compound & symmetry & system & functional & remark & result \\
\hline
CuBeO$_{2}$ & P4$_{2}$/mmc, no. 131 & temperature: 300, grain: 20 & Boltzmann equation in r2SCAN+U & without scattering by spins & mean lattice thermal conductivity at 300 K by the Boltzmann equation in r2SCAN+U 71.10 W/(m K); lattice thermal conductivity in its worst direction at 300 K by the Boltzmann equation in r2SCAN+U 44.62 W/(m K); ratio of the best direction's lattice thermal conductivity to the worst's at 300 K by the Boltzmann equation in r2SCAN+U 1.89; mean lattice thermal conductivity in r2SCAN+U at 300 K in grains of 20 nm 18.9 W/(m K) \\
Pt$_{2}$VO$_{6}$ & I4/m, no. 87 & temperature: 300, grain: 50 & Boltzmann equation in r2SCAN+U & without scattering by spins & mean lattice thermal conductivity at 300 K by the Boltzmann equation in r2SCAN+U 33.64 W/(m K); lattice thermal conductivity in its worst direction at 300 K by the Boltzmann equation in r2SCAN+U 22.51 W/(m K); ratio of the best direction's lattice thermal conductivity to the worst's at 300 K by the Boltzmann equation in r2SCAN+U 2.48; mean lattice thermal conductivity in r2SCAN+U at 300 K in grains of 50 nm 7.9 W/(m K) \\